First-principles data

| Formula | Space group | Method | Result | measured |
|---|---|---|---|---|
| V2BC | Cmcm | DFT-r2SCAN | ρ_calc 5.69 g/cm^3; decomposition energy ΔEd (compound minus competing phases) 44 meV/atom; cohesion energy 6.51 eV atom⁻¹; electronic density of states at the Fermi level N(EF) 0.49 per eV per atom | - |
| wurtzite InAs | P63mc | DFT-PBEsol | Voigt–Reuss–Hill shear modulus 25.71 GPa; polycrystalline Young's modulus (Hill) 66.80 GPa; stiffness matrix element C11 92.57 GPa; stiffness matrix element C12 41.53 GPa; stiffness matrix element C13 30.63 GPa; stiffness matrix element C33 108.4 GPa | InAs (F-43m): shear modulus = 30.5 GPa (isotropic average), Young's modulus = 74 GPa |